Computed values

formula & space group & system & measured & method & remark & result \\
\hline
Ni4FeS4 & I-42m & - & - & r²SCAN & - & MFA critical temperature Tc 725 K; Curie–Weiss temperature 725 K; magnon energy bandwidth 203 meV \\
tantalum sulfide (TaS4) & C2/c & evaluated at temperature T = 300 K & - & r²SCAN+rVV10 & - & cutoff frequency for 50% of the phonon heat transport in 100 nm grains 54 cm-1; cutoff frequency for 90% of the phonon heat transport in 100 nm grains 114 cm-1 \\
P-3m1 PtTe2(0001) on P-62m SrAs(10-10) & - & - & - & r²SCAN+rVV10 & this method failed a lab check: work of separation & work per unit area to separate the interface into two free surfaces 0.786 J m-2 \\
Au-Zn-Ga compound AuZnGa & F-43m & - & - & G0W0@r²SCAN & - & G0W0 electron lifetime at 2 eV 9.4 fs; electron inelastic mean free path λ at 2 eV in the G0W0 approximation 10.4 nm; electron inelastic mean free path λ at 5 eV in the G0W0 approximation 3.18 nm; G0W0 quasiparticle lifetime of holes 2 eV below the Fermi level 7.1 fs; hole IMFP at 2 eV (G0W0) 8.3 nm \\
Sr3SiO5 & P4/ncc & (111) surface & - & r²SCAN & - & surface energy per unit area 1.11 J m-2 \\
indium niobium bromide (InNbBr6) & P312 & (0001) slab & - & r²SCAN+rVV10 & - & valence band maximum below the vacuum level 5.48 eV \\
samarium telluride (Sm2Te) & R-3m & - & - & HSE & - & volume 33.8 Å^3/atom \\
Hg2Zn4TeSSe4 & C2 & +1.2% shear deformation between [100] and [010] & - & r²SCAN & without LO-TO splitting & highest-frequency Γ mode without LO–TO splitting 289 cm-1 \\
RuRhZnSn & F-43m & - & - & SOGGA11 & - & lowest optical phonon frequency at Γ (imaginary shown as negative) 152.8 cm-1 \\
In4SnBi4 & I4/m & - & - & r²SCAN+rVV10 & - & magnetic moment per atom 0.00 μB/atom \\
Ag2SeO4 & Fddd & - & - & r²SCAN shifted to the HSE06 gap & - & computed absorption onset energy minus bandgap 0.59 eV; E_onset (direct absorption, α = 10/μm) 4.41 eV; optical absorption coefficient for vertical transitions at a wavelength of 589 nm 0.00 per μm; ideal solar cell efficiency η (thickness L = 0.5 μm, direct absorption) 6.8 % \\
H6TeO6 & P2_1/c & - & density = 3.071 g/cm³ (monoclinic), formation enthalpy = -1299 kJ/mol, or -1.036 eV/atom (298 K) & r²SCAN+rVV10 & - & hull distance 0.0 meV per atom; energy of cohesion 3.65 eV per atom; ρ_calc 3.18 g/cc; energy of formation including the spin-orbit interaction -1.062 eV per atom \\
Ca2PtGeP4 & P-1 & - & - & r²SCAN & - & magnetic moment per atom 0.00 μB/atom \\
manganese platinum oxide (MnPt3O6) & Cmmm & evaluated at temperature T = 300 K & - & r²SCAN+U & - & cutoff frequency for 50% of the phonon heat transport in 100 nm grains 108 cm-1; cutoff frequency for 90% of the phonon heat transport in 100 nm grains 239 cm-1 \\
WMo3 & R-3m & - & - & r²SCAN & - & shear elastic modulus 135 GPa; Young's modulus 350 GPa; Poisson's ratio 0.30; ρ_calc 12.5 g/cc; bulk modulus −V(∂P/∂V) 285 GPa; universal anisotropy index (5G_V/GR + KV/KR − 6) 0.17 \\
Zr2TiCu & P4/mmm & +1% biaxial strain in the (100) plane & - & AM05 & - & computed bandgap energy 0.00 eV \\
Y3CuGeSe7 & P63 & - & - & r²SCAN & - & volume 23.5 Å^3/atom \\
calcium tungsten oxide (CaWO4) & I4_1/a & - & bulk modulus = 76.5 GPa (scheelite, single crystal, 298 K, adiabatic) & GGA-PBEsol & - & B0 81 GPa \\
Nb-Pt compound NbPt7 & Fm-3m & - & - & HSE12 & - & computed bandgap energy 0.00 eV \\
silver nickel chromium selenide (Ag2NiCr3Se8) & R-3m & (10-11) slab, Cr termination above Ag and, on the other side, Ag termination above 3 Se & - & r²SCAN & - & mean surface energy γ 0.71 J m-2; mean tensile surface stress averaged over in-plane directions 0.3 N/m \\
w-AlN & - & Ca–H complex (Ca(Al)–H(i)) & - & PBE0 & - & binding energy Eb for Ca(Al)^{0} + H(i)^{+} -> (Ca(Al)-H(i))^{+} (positive means attraction) 1.10 eV; binding energy Eb for Ca(Al)^{-} + H(i)^{+} -> (Ca(Al)-H(i))^{0} (positive means attraction) 1.63 eV; binding energy Eb for Ca(Al)^{-} + H(i)^{-} -> (Ca(Al)-H(i))^{2-} (positive means attraction) -0.25 eV \\
Ta2PdSe2S4 & C2/m & - & - & r²SCAN+rVV10 & - & average on-site harmonic force constant for palladium 188 N/m; average on-site harmonic force constant for tantalum 283 N/m; average on-site harmonic force constant for selenium 150 N/m; average on-site harmonic force constant for sulfur 166 N/m \\
Pm-3m Ba3SnO(110) on R-3 Ba2BiSbO6(10-14) & - & - & - & r²SCAN+rVV10 with HSE06 band edges & this method failed a lab check: a barrier's change between two metals on one substrate & EF − Ev at the interface 2.38 eV \\
Ni2In-type CaF2 & P63/mmc & electrons & - & HSE06 with spin–orbit coupling & - & thermopower at 600 K for a doping level of 1e+18 cm⁻³ -522 μV/K; thermopower at 600 K for a doping level of 1e+19 cm⁻³ -326 μV/K; thermopower at 600 K for a doping level of 1e+20 cm⁻³ -146 μV/K \\